Simulation summary

According to r2SCAN, the Ag-In compound Ag8In3 [C2/m] has a volume of the unit cell (Z = 2) of 406.6 Å³.
According to r2SCAN, CuBC4N4 (copper(I) tetracyanoborate) [P-43m] has a conventional cell volume of 156.3 Å³ and a number of formula units Z of 1.
According to BEEF-vdW, the Ta-Co-Ni-Al compound Ta4CoNiAl6 [P2/m] has a volume of the unit cell (Z = 1) of 178.2 Å³ and a volume per atom of 14.85 Å³.
According to r2SCAN, the zirconium tin oxide ZrSn2O6 [P-31m] has a unit cell volume of 110.4 Å³ and a number of atoms in the cell of 9.
At the PET-OMAD-S (machine-learned potential) level, Nb6CN2 [P312] shows a cell volume (Z = 1) of 120.3 Å³ and a volume per atom of 13.37 Å³.
According to r2SCAN, GaZn2PN4 [I-42m] has a volume of the conventional unit cell of 169.0 Å³ and a number of formula units Z of 2.
According to PET-MAD-S 1.6 (machine-learned potential), In2NSb [R3m] has a cell volume V (hexagonal axes) of 534.4 Å³ and a number of atoms in the cell of 24.
According to r²SCAN+rVV10, Mg2Pb4I11Br [Pm] has a unit cell volume of 699.1 Å³, a number of formula units Z of 1 and a volume per atom of 38.84 Å³.